Calculated properties

When NiNbSi (P4/nmm) is calculated with TM, the unit-cell volume is 80.27 Å³ and the number of atoms in the cell is 6.
When In2Fe4O9 (P-3c1) is calculated with r2SCAN, the unit-cell volume (Z = 2) is 328.5 Å³.
We ran r2SCAN on Ni6Be3Si2 (R-3m) and found that its unit-cell volume (hexagonal axes) is 320.4 Å³ and its number of formula units Z is 3.
When CrB-type CaSi (Cmcm) is calculated with r2SCAN, the unit-cell volume (8 atoms) is 189.2 Å³ and the volume per atom is 23.65 Å³.
When MgB2GeO6 (R-3) is calculated with r2SCAN, the unit-cell volume (hexagonal axes, Z = 3) is 260.9 Å³.
When titanium disulfide (Fm-3m) is calculated with PW91, the unit-cell volume (12 atoms) is 215.2 Å³ and the volume per atom is 17.93 Å³.
We ran PBE+D3(BJ) on WReSe4 (P-6m2) and found that its unit-cell volume (6 atoms) is 117.9 Å³.
When Al5GaAs6 (P3m1) is calculated with PBEsol, the unit-cell volume is 273.8 Å³ and the number of atoms in the cell is 12.
We ran EAM (force field) on TaW7 (Immm) and found that its unit-cell volume is 257.0 Å³ and its number of atoms in the cell is 16.
When CV2 (P-3m1) is calculated with PBEsol, the unit-cell volume (3 atoms) is 31.71 Å³.
We ran SevenNet-l3i5 (machine-learned potential) on PtRhSr2Si2 (P-4m2) (remark: doubtful: it relaxed to a cell whose proportions differ from the given one's by over 8%) and found that its unit-cell volume is 151.7 Å³, its number of atoms in the cell is 6 and its volume per atom is 25.29 Å³.
We ran LDA on WPt5 (P-62m) and found that its unit-cell volume (6 atoms) is 88.27 Å³.